Calculated properties

- alpha-K2CO3: HSE06 calculated minimum direct band gap 5.23 eV
- FeBr2·4H2O (P21/c): r2SCAN+U+rVV10 calculated minimum direct band gap 3.59 eV
- Np3PN6 (Cmc21): HSE06 calculated minimum direct band gap 1.49 eV
- NaSrCrF6 (P21/c): HSE06 calculated minimum direct band gap 5.96 eV
- TlCdScF6 (Imma): r2SCAN calculated minimum direct band gap 5.23 eV, calculated fundamental gap including spin–orbit effects 4.94 eV
- C10H17O2PS (C2): HSE06 calculated minimum direct band gap 6.06 eV, calculated fundamental gap including spin–orbit effects 6.04 eV
- Na2AuSbCl6 (P1): r2SCAN+rVV10 calculated minimum direct band gap 3.44 eV, calculated fundamental gap including spin–orbit effects 3.00 eV
- Cs2CeNp2S6 (C2/m): HSE06 calculated minimum direct band gap 1.73 eV
- Hg3VTe2F6 (C2/m): HSE06 calculated minimum direct band gap 3.10 eV, calculated fundamental gap including spin–orbit effects 3.06 eV
- CsTlCl2 (R-3m): HSE06 calculated minimum direct band gap 4.70 eV, calculated fundamental gap including spin–orbit effects 4.24 eV, calculated smallest same-k valence-to-conduction gap with SOC 4.51 eV
- Fr2HgCl4 (I4/mmm): HSE06 calculated minimum direct band gap 3.86 eV, calculated fundamental gap including spin–orbit effects 2.52 eV, calculated smallest same-k valence-to-conduction gap with SOC 3.73 eV
- Fr2KSmF6 (Fm-3m): HSE06 (remark: 4f levels left out) calculated minimum direct band gap 8.17 eV, calculated fundamental gap including spin–orbit effects 8.08 eV, calculated smallest same-k valence-to-conduction gap with SOC 8.08 eV